Compound, Space group, Case, Theory, Remark, Result
MgAl2GeN4, I-42m, -, B3LYP, -, computed band gap 5.23 eV
YNi3AuB, P6/mmm, -, r2SCAN meta-GGA, -, colour CIELAB (L*) 80; colour CIELAB (a*) 0.00; colour CIELAB (b*) 7; colour CIELAB (C*) 7
glassy tantalum aluminum hafnium oxide (Ta0.36Al0.35Hf0.29O2.005), -, -, r2SCAN+rVV10, a learned potential made the glass, Cahill-Pohl minimum thermal conductivity at 300 K 0.93 W/(m K); Cahill-Pohl minimum thermal conductivity at high temperature 1.0 W/(m K); longitudinal speed of sound 4.85 km/s; transverse speed of sound 2.59 km/s
TmMgGa, P-62m, electrons, r2SCAN + SOC, "The undoped crystal's own electrons and holes change the coefficient by 10 μV/K or more up to 10²¹ per cm³ at 300 K, up to 10²¹ at 600 K and up to 10²¹ at 900 K, and the second set's often at heavier doping and lower temperature too. Those values hang on the overlap, and on giving electrons and holes the same relaxation time. r2SCAN can close a real gap. In the DFT code and without spin-orbit coupling, HSE06 gives these bands no gap", Seebeck coefficient at 600 K (doping 1e+18 per cm³) -34 μV/K; Seebeck coefficient at 600 K (doping 1e+19 per cm³) -34 μV/K; Seebeck coefficient at 600 K (doping 1e+20 per cm³) -36 μV/K; Seebeck coefficient at 600 K (doping 1e+21 per cm³) -43 μV/K